[DFT (r2SCAN)] Ca2NiSn3 (space group #8): E above hull = 82 meV/atom, E_coh per atom = 3.59 eV atom⁻¹, D(EF) = 0.58 per eV per atom, bare linear specific-heat coefficient γb = 8.28 mJ/(mol K²), density = 5.61 g/cc, E_form (SOC) = -0.491 eV atom⁻¹
[self-consistent phonons (a learned potential corrected by r2SCAN+rVV10, on DFT's structure as the potential relaxed it when warm)] Li2Zr2Rh2TlSb (space group #122), temperature: 300: vibrational free energy F_vib at T = 300 K (SCPH, r²SCAN-corrected ML potential) = -8.5 meV/atom, SCPH vibrational entropy S_vib at 300 K (r2SCAN-corrected potential) = 240.0 J/(mol K), dynamical stabilization temperature (SCPH, r2SCAN-corrected potential) = 0.0 K, anharmonicity score at 300 K for classical nuclei from SCPH with an r²SCAN-corrected ML potential = 0.16
[DFT (r2SCAN)] Zr3NbN3 (space group #63): E above hull = 78 meV/atom, E_coh per atom = 7.01 eV atom⁻¹, D(EF) = 0.48 per eV per atom, bare linear specific-heat coefficient γb = 7.98 mJ/(mol K²), density = 7.30 g/cc
[DFT (r2SCAN)] ScSbO4 (space group Cmmm): frequency of the lowest Γ-point optical mode (negative values denote imaginary frequencies) = 122.9 1/cm, direction-averaged CLTE at 300 K = 3.625 ppm/°C, thermodynamic Grüneisen parameter γth at 300 K = 0.808, isobaric heat capacity at 300 K = 109.44 J/(mol K), entropy at 298.15 K = 97.32 J/(mol K)